Simulation summary

Formula & Symmetry & Theory & Average Bader charge of Mg [e] & Average Bader charge of Ga [e] & Average Bader charge of P [e] \\
\hline
MgGa$_{2}$P$_{2}$ & P6$_{3}$/mmc & DFT-r2SCAN & 1.67 & 0.65 & -1.48 \\